Simulation summary

* trigonal Mn2O9RhSr3 in P-3m1: r2SCAN+U plasma energy ħω_p 3.17 eV, root-mean-square Fermi velocity 4.23 ×10⁵ m/s, resistivity–mean free path product (ρλ) 23.5 ×10⁻¹⁶ Ω m², minimum plasma frequency 2.77 eV, maximum plasma frequency 3.36 eV, ρλ along the most favorable axis 19.6 ×10⁻¹⁶ Ω m²
* Zr3FeAu in Fmmm: DFT (r2SCAN) plasma energy ħω_p 2.07 eV, root-mean-square Fermi velocity 1.85 ×10⁵ m/s, resistivity–mean free path product (ρλ) 23.9 ×10⁻¹⁶ Ω m², minimum plasma frequency 1.67 eV, maximum plasma frequency 2.40 eV, ρλ along the most favorable axis 19.2 ×10⁻¹⁶ Ω m²
* Ni12Zn3Al in P4/mmm: DFT (r2SCAN) plasma energy ħω_p 4.65 eV, root-mean-square Fermi velocity 3.84 ×10⁵ m/s, resistivity–mean free path product (ρλ) 10.3 ×10⁻¹⁶ Ω m², minimum plasma frequency 4.31 eV, maximum plasma frequency 4.81 eV, ρλ along the most favorable axis 9.50 ×10⁻¹⁶ Ω m²
* orthorhombic BNiW in Pnma: DFT (r2SCAN) plasma energy ħω_p 3.20 eV, root-mean-square Fermi velocity 2.66 ×10⁵ m/s, resistivity–mean free path product (ρλ) 14.0 ×10⁻¹⁶ Ω m², minimum plasma frequency 3.08 eV, maximum plasma frequency 3.27 eV, ρλ along the most favorable axis 13.2 ×10⁻¹⁶ Ω m²
* tetragonal InIr4Sc5 in P4/mmm: DFT (r2SCAN) plasma energy ħω_p 3.73 eV, root-mean-square Fermi velocity 6.40 ×10⁵ m/s, resistivity–mean free path product (ρλ) 24.1 ×10⁻¹⁶ Ω m², minimum plasma frequency 3.61 eV, maximum plasma frequency 3.95 eV, ρλ along the most favorable axis 20.0 ×10⁻¹⁶ Ω m²
* rhombohedral La2PSr in R3m: r2SCAN+rVV10 plasma energy ħω_p 1.35 eV, root-mean-square Fermi velocity 3.00 ×10⁵ m/s, resistivity–mean free path product (ρλ) 83.4 ×10⁻¹⁶ Ω m², minimum plasma frequency 1.31 eV, maximum plasma frequency 1.37 eV, ρλ along the most favorable axis 82.3 ×10⁻¹⁶ Ω m²
* orthorhombic Al10MgRh2 in Cmcm: DFT (r2SCAN) plasma energy ħω_p 2.99 eV, root-mean-square Fermi velocity 5.32 ×10⁵ m/s, resistivity–mean free path product (ρλ) 31.3 ×10⁻¹⁶ Ω m², minimum plasma frequency 2.49 eV, maximum plasma frequency 3.21 eV, ρλ along the most favorable axis 27.8 ×10⁻¹⁶ Ω m²
* tetragonal CuPtTi in I4mm: DFT (r2SCAN) plasma energy ħω_p 3.78 eV, root-mean-square Fermi velocity 4.04 ×10⁵ m/s, resistivity–mean free path product (ρλ) 15.1 ×10⁻¹⁶ Ω m², minimum plasma frequency 3.29 eV, maximum plasma frequency 4.01 eV, ρλ along the most favorable axis 13.7 ×10⁻¹⁶ Ω m²
* monoclinic Ca6PdRh in C2/m: r2SCAN+rVV10 plasma energy ħω_p 2.68 eV, root-mean-square Fermi velocity 4.07 ×10⁵ m/s, resistivity–mean free path product (ρλ) 30.2 ×10⁻¹⁶ Ω m², minimum plasma frequency 2.34 eV, maximum plasma frequency 3.04 eV, ρλ along the most favorable axis 23.8 ×10⁻¹⁶ Ω m²
* orthorhombic Ge2LaSc in Pnma: DFT (r2SCAN) plasma energy ħω_p 2.22 eV, root-mean-square Fermi velocity 2.75 ×10⁵ m/s, resistivity–mean free path product (ρλ) 28.8 ×10⁻¹⁶ Ω m², minimum plasma frequency 1.43 eV, maximum plasma frequency 3.17 eV, ρλ along the most favorable axis 14.5 ×10⁻¹⁶ Ω m²
* Mg3Rh2Pd in P4/mmm: DFT (r2SCAN) plasma energy ħω_p 5.72 eV, root-mean-square Fermi velocity 7.28 ×10⁵ m/s, resistivity–mean free path product (ρλ) 11.4 ×10⁻¹⁶ Ω m², minimum plasma frequency 5.36 eV, maximum plasma frequency 5.90 eV, ρλ along the most favorable axis 10.4 ×10⁻¹⁶ Ω m²
* Pd3CrSe4 in P-43m: DFT (r2SCAN) plasma energy ħω_p 2.44 eV, root-mean-square Fermi velocity 2.55 ×10⁵ m/s, resistivity–mean free path product (ρλ) 24.2 ×10⁻¹⁶ Ω m²
* orthorhombic Cr2Ga6Ti3 in Pmmn: DFT (r2SCAN) plasma energy ħω_p 1.77 eV, root-mean-square Fermi velocity 1.63 ×10⁵ m/s, resistivity–mean free path product (ρλ) 27.8 ×10⁻¹⁶ Ω m², minimum plasma frequency 1.67 eV, maximum plasma frequency 1.83 eV, ρλ along the most favorable axis 25.5 ×10⁻¹⁶ Ω m²
* orthorhombic N4PtTi6 in Cmcm: DFT (r2SCAN) plasma energy ħω_p 3.10 eV, root-mean-square Fermi velocity 3.07 ×10⁵ m/s, resistivity–mean free path product (ρλ) 17.8 ×10⁻¹⁶ Ω m², minimum plasma frequency 2.04 eV, maximum plasma frequency 4.18 eV, ρλ along the most favorable axis 10.7 ×10⁻¹⁶ Ω m²
* monoclinic Al3Au2Sr2 in C2/m: DFT (r2SCAN) plasma energy ħω_p 4.32 eV, root-mean-square Fermi velocity 5.93 ×10⁵ m/s, resistivity–mean free path product (ρλ) 17.7 ×10⁻¹⁶ Ω m², minimum plasma frequency 3.41 eV, maximum plasma frequency 4.81 eV, ρλ along the most favorable axis 15.0 ×10⁻¹⁶ Ω m²
* tetragonal Ce2O2Sn in I4/mmm: DFT (r2SCAN) plasma energy ħω_p 2.46 eV, root-mean-square Fermi velocity 3.16 ×10⁵ m/s, resistivity–mean free path product (ρλ) 34.8 ×10⁻¹⁶ Ω m², minimum plasma frequency 0.54 eV, maximum plasma frequency 2.99 eV, ρλ along the most favorable axis 24.3 ×10⁻¹⁶ Ω m²
* tetragonal GaPd2SrZn in I-4m2: DFT (r2SCAN) plasma energy ħω_p 5.41 eV, root-mean-square Fermi velocity 7.63 ×10⁵ m/s, resistivity–mean free path product (ρλ) 13.5 ×10⁻¹⁶ Ω m², minimum plasma frequency 3.92 eV, maximum plasma frequency 6.01 eV, ρλ along the most favorable axis 11.2 ×10⁻¹⁶ Ω m²
* orthorhombic ordered In0.75Ga0.25 in Imm2: DFT (r2SCAN) plasma energy ħω_p 9.24 eV, root-mean-square Fermi velocity 13.6 ×10⁵ m/s, resistivity–mean free path product (ρλ) 8.07 ×10⁻¹⁶ Ω m², minimum plasma frequency 8.70 eV, maximum plasma frequency 9.98 eV, ρλ along the most favorable axis 7.03 ×10⁻¹⁶ Ω m²
* monoclinic La5Ni2 in C2/c: DFT (r2SCAN) plasma energy ħω_p 1.85 eV, root-mean-square Fermi velocity 1.90 ×10⁵ m/s, resistivity–mean free path product (ρλ) 29.6 ×10⁻¹⁶ Ω m², minimum plasma frequency 1.71 eV, maximum plasma frequency 2.00 eV, ρλ along the most favorable axis 26.1 ×10⁻¹⁶ Ω m²
* BaMg4Ga in Pmma: DFT (r2SCAN) plasma energy ħω_p 2.87 eV, root-mean-square Fermi velocity 4.78 ×10⁵ m/s, resistivity–mean free path product (ρλ) 31.7 ×10⁻¹⁶ Ω m², minimum plasma frequency 2.18 eV, maximum plasma frequency 3.19 eV, ρλ along the most favorable axis 24.8 ×10⁻¹⁶ Ω m²
* rhombohedral HfLa6O12 in R-3: DFT (r2SCAN) plasma energy ħω_p 0.61 eV, root-mean-square Fermi velocity 0.78 ×10⁵ m/s, resistivity–mean free path product (ρλ) 112 ×10⁻¹⁶ Ω m², minimum plasma frequency 0.54 eV, maximum plasma frequency 0.73 eV, ρλ along the most favorable axis 83.3 ×10⁻¹⁶ Ω m²
* La2Ni4Al3 in Cmce: DFT (r2SCAN) plasma energy ħω_p 2.52 eV, root-mean-square Fermi velocity 2.38 ×10⁵ m/s, resistivity–mean free path product (ρλ) 20.3 ×10⁻¹⁶ Ω m², minimum plasma frequency 2.05 eV, maximum plasma frequency 2.77 eV, ρλ along the most favorable axis 16.8 ×10⁻¹⁶ Ω m²
* cubic lead manganite in Pm-3m: r2SCAN+U plasma energy ħω_p 3.26 eV, root-mean-square Fermi velocity 3.73 ×10⁵ m/s, resistivity–mean free path product (ρλ) 19.5 ×10⁻¹⁶ Ω m², degree of transport spin polarisation 94 %
* tetragonal CaInNY2 in P4/mmm: DFT (r2SCAN) plasma energy ħω_p 0.98 eV, root-mean-square Fermi velocity 3.64 ×10⁵ m/s, resistivity–mean free path product (ρλ) 205 ×10⁻¹⁶ Ω m², minimum plasma frequency 0.87 eV, maximum plasma frequency 1.16 eV, ρλ along the most favorable axis 159 ×10⁻¹⁶ Ω m²